First-principles data

C₂H₁₀BGa [P2₁2₁2₁, #19] by r2SCAN+rVV10 -> mean electron mass 4.20 m_e
Ba₂YbTaO₆ [I4/m, #87] by r²SCAN -> mean electron mass 13.00 m_e
La2YCuO6 [P2/m] by r²SCAN (remark: doubtful: two programs disagree under PBEsol) -> mean electron mass 2.00 m_e
VSn₃O₈ [Immm, #71] by HSEsol -> mean electron mass 1.89 m_e
MgSnP₂ [I-42d, #122] by HSE06 with spin-orbit coupling where it matters, over all directions -> mean electron mass 0.18 m_e
FrTl₂Cl₃ [I4/mmm, #139] by r2SCAN+rVV10 -> mean electron mass 0.59 m_e
RbNa2BiF6 [R3] by r²SCAN -> mean electron mass 0.95 m_e
TiBrCl [Pmn2₁, #31] by r2SCAN+U+rVV10 -> mean electron mass 8.00 m_e
cubic BaZrO₃ [Pm-3m, #221] by MS2 -> mean electron mass 0.50 m_e
Li₄Er₃TmS₈ [R-3m, #166] by r²SCAN -> mean electron mass 0.50 m_e
Bi₂TeO₆ [Aea2, #41], under biaxial strain of +1.5% in the (001) plane by r²SCAN -> mean electron mass 0.48 m_e
KPaO2S [P4mm] by r²SCAN -> mean electron mass 11.00 m_e
SiN2 [Pa-3], -2.4% biaxial strain in the (001) plane by r²SCAN -> mean electron mass 0.69 m_e
SrBr₂·2H₂O [C2/c, #15] by r²SCAN -> mean electron mass 0.36 m_e
12R-PbI₂ [R-3m, #166] by r2SCAN+rVV10 -> mean electron mass 0.39 m_e
ludwigite-type Ni₂FeO₂(BO₃) by r2SCAN+U -> mean electron mass 2.30 m_e
MgBe₂P₂ [P-3m1, #164] by r²SCAN -> mean electron mass 0.33 m_e
SbBO₃ [P2₁/c, #14] by r2SCAN+rVV10 -> mean electron mass 0.98 m_e
ZnNi₄O₅ [C2/m, #12] by r2SCAN+U -> mean electron mass 0.31 m_e
Al₇N₂P₅ [I-4m2, #119] by r²SCAN -> mean electron mass 0.30 m_e
SnGeO₄ [Cmmm, #65] by GGA-PBEsol -> mean electron mass 0.19 m_e
RbLi₆TaO₆ [R-3m, #166] by r²SCAN -> mean electron mass 3.40 m_e
K₂Th(AsO₄)₂ [P2₁/c, #14] by r²SCAN -> mean electron mass 0.57 m_e
C₁₃HF₉N₂ [P-1, #2] by r2SCAN+rVV10 -> mean electron mass 34.00 m_e